DFT results

r2SCAN run on Ti₃Ga in contact with a-Al₂O₃ (remark: a learned potential made the glass) finished: work function of the parted electrode = 3.593 eV, unrelaxed work of separation = 2.743 J/m²
MACE-MPA-0 (machine-learned potential) run on ScNbO4 (C2/m), +2.4% biaxial strain in the (001) plane finished: lowest optical phonon at the zone centre (negative if imaginary) = -42.02 cm⁻¹
r²SCAN+rVV10 run on melt-quenched amorphous GeSbSe (atomic ratio Ge:Sb:Se = 5:32:63) (remark: a learned potential made the glass) finished: static dielectric constant = 24.9
r²SCAN + spin-orbit coupling run on rhombohedral RbPt₂Se₃ (rubidium platinum selenide) (R-3m), free holes (remark: The undoped crystal's own electrons and holes change the coefficient by 10 μV/K or more up to 10¹⁹ per cm³ at 900 K, and the second set's often at heavier doping and lower temperature too. Those values, of which some even have their sign reversed, hang on the gap, and on giving electrons and holes the same relaxation time. r2SCAN usually makes a gap too narrow. HSE06 gives these bands a gap of 1.53 eV) finished: highest power factor over relaxation time (300 K) = 12 ×10¹⁰ W/(m K² s), highest power factor over relaxation time (600 K) = 20 ×10¹⁰ W/(m K² s), highest power factor over relaxation time (900 K) = 26 ×10¹⁰ W/(m K² s)
r2SCAN run on orthorhombic La-Cu-Au compound La₃Cu₃Au₂ (Cmcm) finished: theoretical band gap with spin-orbit coupling = 0.00 eV
r2SCAN run on RhPt4Cu3 (I4/mmm) finished: elastic constant (C11) = 310 GPa, elastic constant (C12) = 217 GPa, elastic constant (C13) = 184 GPa, elastic constant (C33) = 288 GPa, elastic constant (C44) = 98.9 GPa, elastic constant (C66) = 126 GPa
r2SCAN run on trigonal Rb-Hg compound Rb₂Hg₇ (P-3m1) finished: interband ε2 (0.5 eV) = 59, interband ε2 (0.75 eV) = 17, interband ε2 (1 eV) = 13, interband ε2 (1.25 eV) = 17, interband ε2 (1.5 eV) = 8.4, interband ε2 (2 eV) = 6.4
HSE06 + spin-orbit coupling run on monoclinic Cu₂HfTe₃ (copper hafnium telluride) (C2/m), CB electrons finished: Seebeck coefficient at 900 K (doping 1e+18 per cm³) = -4 μV/K, Seebeck coefficient at 900 K (doping 1e+19 per cm³) = -221 μV/K, Seebeck coefficient at 900 K (doping 1e+20 per cm³) = -232 μV/K, Seebeck coefficient at 900 K (doping 1e+21 per cm³) = -71 μV/K